Ag2InGaTe2Se2 (C2), (110) surface, ending in Ag over Te, from the bulk band edges by HSE -> surface ionization energy 5.59 eV
Mg3S2Se (Cc), (010) surface plane, film thickness 12.2 Å by LAK -> surface ionization energy 6.64 eV
As2O3 (P21), (10-5) surface plane, terminated by O over AsO2, from the bulk band edges by HSE -> surface ionization energy 7.01 eV
thiospinel FeSc2S4, (110) surface plane, terminated by half a plane of ScS2 over FeScS2, from the bulk band edges by HSE -> surface ionization energy 6.07 eV
Ba2SrWO6 (barium strontium tungsten oxide) (C2/m), (010) surface plane, film thickness 12.0 Å by DFT-LDA -> surface ionization energy 5.24 eV
BaZrV2O8 (barium zirconium vanadium oxide) (P-3m1), (0001) surface plane, terminated by half a plane of Ba over O, from the bulk band edges by r²SCAN -> surface ionization energy 5.89 eV
Na3Ca3AlP4 (sodium calcium aluminum phosphide) (P63mc), (21-30) surface plane, terminated by Na (out of NaCa) over Ca, Na (out of NaAlP), P, P, Ca, Na, P, AlP (out of NaAlP), Ca (out of NaCa) and NaCa, from the bulk band edges by r²SCAN -> surface ionization energy 2.62 eV
Cu2CdSiSe3S (Cm), (001) surface plane, terminated by half a plane of Cu over Se, from the bulk band edges by r²SCAN -> surface ionization energy 4.94 eV
Rb2AuCuTe2 (rubidium gold copper telluride), film with its surfaces parallel to the (100) planes, ca. 8 Å thick, in the ordered crystal's own setting, outermost Rb sites occupied by K by HSE -> ionization potential 4.38 eV
CaV2O6·4H2O (P-1), (010) surface plane, terminated by H over O (out of OH), H (out of OH), H and O, from the bulk band edges by HSE -> surface ionization energy 7.51 eV
Y2S3 (Pnma), (010) surface, 3.8 Å film by r2SCAN+D3(BJ) -> surface ionization energy 6.76 eV
Mg8ZnN6 (magnesium zinc nitride) (P63/mcm), (10-10) surface plane, terminated by Mg3N2 over Mg2ZnN2, from the bulk band edges by r²SCAN -> surface ionization energy 4.27 eV
Na6CoSe4 (P63mc), (11-20) surface, ending in Na (out of NaSe) over Se (out of NaSe) and Na, from the bulk band edges by r²SCAN -> surface ionization energy 3.48 eV
BaZrN2 (barium zirconium nitride), film with its surfaces parallel to the (100) planes, thickness ≈ 10 Å, Sr substituted for the outermost Ba by sX-LDA -> ionization potential 3.43 eV
KAlAs2O7 (P-1), (010) surface plane, terminated by half a plane of K2O2 over AsO, from the bulk band edges by HSE -> surface ionization energy 7.61 eV
Ag4TeO5 (I4/m), (001) surface plane, film thickness 3.9 Å by HSE (remark: doubtful: this k-mesh is coarse for a metal) -> surface ionization energy 6.73 eV
wurtzite AlSb (P63mc), (21-30) surface plane, terminated by AlSb over AlSb, from the bulk band edges by r2SCAN+rVV10 -> surface ionization energy 4.93 eV [experiment: AlSb (F-43m): surface ionisation energy = 5.2 eV]
Ca2MgO3 (calcium magnesium oxide) (P-3m1), (10-12) surface plane, terminated by Ca2MgO3 over Ca2MgO3, from the bulk band edges by HSE -> surface ionization energy 5.14 eV
SrCu2(BO3)2 (I-42m), (103) surface plane, terminated by SrCu2(BO3)2 over O, from the bulk band edges by r²SCAN -> surface ionization energy 4.60 eV
SrAg2SiSe2S2 (C2), (10-1) surface, ending in Se over S, from the bulk band edges by r²SCAN -> surface ionization energy 4.87 eV
HfS2 (P21/m), (101) surface, ending in S over S and Hf, from the bulk band edges by r²SCAN -> surface ionization energy 6.67 eV
sulvanite-type Cu3TaS4 (P-43m), (110) surface, ending in half a plane of Cu2S2 over CuTaS2, from the bulk band edges by r²SCAN -> surface ionization energy 4.96 eV
tetragonal Sr2MgWO6, (100) surface plane, terminated by O over O, from the bulk band edges by HSE -> surface ionization energy 7.29 eV
gittinsite (CaZrSi2O7), (001) surface plane, terminated by half a plane of O over Si, from the bulk band edges by HSE -> surface ionization energy 11.33 eV
Cs6GaSb3 (cesium gallium antimonide) (P21/m), (001) surface plane, terminated by Cs over Cs and Sb, from the bulk band edges by r2SCAN+rVV10 -> surface ionization energy 1.87 eV
MgVSiO4 (P4122), (110) surface plane by r²SCAN -> surface ionization energy 3.99 eV
Zn3Te2Se (Cc), (010) surface plane, terminated by Zn2TeSe over Zn2TeSe, from the bulk band edges by r2SCAN+rVV10 -> surface ionization energy 5.51 eV
Cs3CoBr5 (cesium cobalt bromide) (I4/mcm), (100) surface plane, terminated by Cs over 2 Br, from the bulk band edges by r2SCAN+U+rVV10 -> surface ionization energy 5.88 eV
Rb3Ge2Br7 (P21/c), (100) surface plane by r2SCAN+rVV10 -> surface ionization energy 5.25 eV
C18H10O3NSF5 (P21), (001) surface plane by r2SCAN+rVV10 -> surface ionization energy 5.58 eV
MgO (P63/mmc), (10-10) surface by r²SCAN -> surface ionization energy 5.37 eV [experiment: MgO (Fm-3m): surface ionisation energy = 6.7 eV (MIES)]
alpha-BaHf(PO4)2, (101) surface plane, terminated by O over O and 2 O, from the bulk band edges by HSE -> surface ionization energy 8.65 eV